DFT results

With r²SCAN+rVV10, we obtain for orthorhombic Sr2TlN (space group #63) a real dielectric function ε_1(633 nm) of 1.6 and an absorptive part ε_2 of the complex permittivity for 633 nm light of 6.9.
Calculations on orthorhombic Pd6GeBi2 (space group #71) with DFT-r2SCAN yield a real dielectric function ε_1(633 nm) of -7.4 and an absorptive part ε_2 of the complex permittivity for 633 nm light of 16.
With DFT-r2SCAN, we obtain for tetragonal Hf2PdPt9 (space group #123) a real dielectric function ε_1(633 nm) of 0.77 and an absorptive part ε_2 of the complex permittivity for 633 nm light of 38.
Calculations on Co3Pt (space group I4/mmm) with DFT-r2SCAN yield a real dielectric function ε_1(633 nm) of -9.6 and an absorptive part ε_2 of the complex permittivity for 633 nm light of 25.
Calculations on monoclinic La5Zn5Ga2 (space group #12) with DFT-r2SCAN yield a real dielectric function ε_1(633 nm) of -3.5 and an absorptive part ε_2 of the complex permittivity for 633 nm light of 20.
With DFT-r2SCAN, we obtain for cubic VMo3 (space group #225) a real dielectric function ε_1(633 nm) of -1.0 and an absorptive part ε_2 of the complex permittivity for 633 nm light of 29.
Calculations on tetragonal VAlAsO (space group #129) with DFT-r2SCAN yield a real dielectric function ε_1(633 nm) of 18 and an absorptive part ε_2 of the complex permittivity for 633 nm light of 13.
With DFT-r2SCAN, we obtain for trigonal Mg6Ag10Zn (space group #162) a real dielectric function ε_1(633 nm) of -15 and an absorptive part ε_2 of the complex permittivity for 633 nm light of 9.3.
With DFT-r2SCAN, we obtain for Y2Au4Ga3Al (space group P-4m2) a real dielectric function ε_1(633 nm) of -4.8 and an absorptive part ε_2 of the complex permittivity for 633 nm light of 12.
Calculations on tetragonal CaAl3Ge (space group #107) with DFT-r2SCAN yield a real dielectric function ε_1(633 nm) of 4.1 and an absorptive part ε_2 of the complex permittivity for 633 nm light of 24.
With DFT-r2SCAN, we obtain for tetragonal SrAu2SnGe (space group #129) a real dielectric function ε_1(633 nm) of -2.0 and an absorptive part ε_2 of the complex permittivity for 633 nm light of 12.
Calculations on tetragonal Sr2AuSn (space group #123) with DFT-r2SCAN yield a real dielectric function ε_1(633 nm) of -3.2 and an absorptive part ε_2 of the complex permittivity for 633 nm light of 13.
Calculations on Zr3Cu4Zn2 (space group P-3m1) with DFT-r2SCAN yield a real dielectric function ε_1(633 nm) of -1.3 and an absorptive part ε_2 of the complex permittivity for 633 nm light of 16.
With DFT-r2SCAN, we obtain for cubic Mo3Mn (space group #223) a real dielectric function ε_1(633 nm) of -8.6 and an absorptive part ε_2 of the complex permittivity for 633 nm light of 37.
With DFT-r2SCAN, we obtain for Hf5In3B (space group P63/mcm) a real dielectric function ε_1(633 nm) of -0.21 and an absorptive part ε_2 of the complex permittivity for 633 nm light of 19.
Calculations on orthorhombic TaNbPt2 (space group #65) with DFT-r2SCAN yield a real dielectric function ε_1(633 nm) of -6.5 and an absorptive part ε_2 of the complex permittivity for 633 nm light of 35.
With DFT-r2SCAN, we obtain for Ca2Al2Ge3 (space group C2/m) a real dielectric function ε_1(633 nm) of 13 and an absorptive part ε_2 of the complex permittivity for 633 nm light of 11.
Calculations on Sc3AlO (space group Cmmm) with DFT-r2SCAN yield a real dielectric function ε_1(633 nm) of 3.6 and an absorptive part ε_2 of the complex permittivity for 633 nm light of 19.
Calculations on orthorhombic Y2In3Si (space group #25) with DFT-r2SCAN yield a real dielectric function ε_1(633 nm) of -1.7 and an absorptive part ε_2 of the complex permittivity for 633 nm light of 25.
With DFT-r2SCAN, we obtain for Fe3Al2Si4 (space group Cmcm) a real dielectric function ε_1(633 nm) of 13 and an absorptive part ε_2 of the complex permittivity for 633 nm light of 14.
Calculations on orthorhombic ZrBi (space group #63) with DFT-r2SCAN yield a real dielectric function ε_1(633 nm) of 7.3 and an absorptive part ε_2 of the complex permittivity for 633 nm light of 22.
Calculations on trigonal Ti3NbSn2C2 (space group #156) with DFT-r2SCAN yield a real dielectric function ε_1(633 nm) of 4.8 and an absorptive part ε_2 of the complex permittivity for 633 nm light of 15.
Calculations on monoclinic AuSb2Se (space group #12) with DFT-r2SCAN yield a real dielectric function ε_1(633 nm) of -32 and an absorptive part ε_2 of the complex permittivity for 633 nm light of 14.
Calculations on rhombohedral Zr2V3Mo (space group #166) with DFT-r2SCAN yield a real dielectric function ε_1(633 nm) of 1.5 and an absorptive part ε_2 of the complex permittivity for 633 nm light of 37.
Calculations on orthorhombic La6Pd5Ag (space group #71) with DFT-r2SCAN yield a real dielectric function ε_1(633 nm) of 6.5 and an absorptive part ε_2 of the complex permittivity for 633 nm light of 18.
With DFT-r2SCAN, we obtain for tetragonal LaPt2SnSb (space group #129) a real dielectric function ε_1(633 nm) of 2.9 and an absorptive part ε_2 of the complex permittivity for 633 nm light of 15.
With DFT-r2SCAN, we obtain for cubic CoNiZnAl (space group #216) a real dielectric function ε_1(633 nm) of -7.6 and an absorptive part ε_2 of the complex permittivity for 633 nm light of 19.
Calculations on tetragonal Ta2RhB2 (space group #127) with DFT-r2SCAN yield a real dielectric function ε_1(633 nm) of 10 and an absorptive part ε_2 of the complex permittivity for 633 nm light of 21.
With DFT-r2SCAN, we obtain for monoclinic PdPt2Sn4 (space group #12) a real dielectric function ε_1(633 nm) of -5.5 and an absorptive part ε_2 of the complex permittivity for 633 nm light of 21.
With DFT-r2SCAN, we obtain for tetragonal Ti8PtAg3 (space group #123) a real dielectric function ε_1(633 nm) of -1.3 and an absorptive part ε_2 of the complex permittivity for 633 nm light of 28.
With DFT-r2SCAN, we obtain for AgZn4Ga (space group C2/c) a real dielectric function ε_1(633 nm) of -32 and an absorptive part ε_2 of the complex permittivity for 633 nm light of 34.
With DFT-r2SCAN, we obtain for orthorhombic Ir5Ga2Si (space group #55) a real dielectric function ε_1(633 nm) of 9.0 and an absorptive part ε_2 of the complex permittivity for 633 nm light of 31.